r²SCAN predicts that orthorhombic intermetallic SmZn2 (Imma, No. 74) has an unscreened free-electron (Drude) plasma energy of 3.92 eV, an unscreened plasma energy (minimum over polarisation directions) of 3.42 eV, a position of the lowest plasmon resonance of 12.88 eV, a Q_LSP (−ε′/ε″) at 633 nm of 0.36, a solar absorptance at zero transmittance of 41 % and a visible light transmittance of a 10 nm film of 33 %.

r²SCAN gives monoclinic DyZrNS2 (C2/m, No. 12) a calculated density of 5.64 g/cc and a decomposition energy ΔE_d (compound minus competing phases) of 52 meV/atom.